Crystal  Space group  System  Functional  Mean width of the phonons, as a share of their frequency, at 300 K by the Boltzmann equation in r2SCAN, with one element's mass changed [%]  Share of the lattice thermal conductivity that is tunnelling between modes at 300 K by the Boltzmann equation in r2SCAN, with one element's mass changed [%]  Share of the heat-carrying phonons' scattering that is by four-phonon collisions at 300 K by the Boltzmann equation in r2SCAN, with one element's mass changed [%]  Free path beyond which half of the heat is carried at 300 K by the Boltzmann equation in r2SCAN, with one element's mass changed [nm]
tetragonal Li2EuSiSe4  I-42m, No. 121  temperature: 300, mass of: Se, mass: 127.6  Boltzmann equation in r²SCAN, with Se's mass set to 127.6  2.03  4.18  12.4  18.4
monoclinic Hg2Ge2AsP3  C2, No. 5  temperature: 300, mass of: Hg, mass: 112.4  Boltzmann equation in r²SCAN, with Hg's mass set to 112.4  1.79  2.32  19.2  90.1
hexagonal Gd2Ni2Cl  P-6m2, No. 187  temperature: 300, mass of: Ni, mass: 1.0  Boltzmann equation in r²SCAN+rVV10, with Ni's mass set to 1  5.04  2.80  16.2  6.5
rhombohedral GaCr(BO3)2  R-3, No. 148  temperature: 300, grain: 20, mass of: Ga, mass: 27.0  Boltzmann equation in r²SCAN, with Ga's mass set to 27  0.64  1.00  2.9  49.2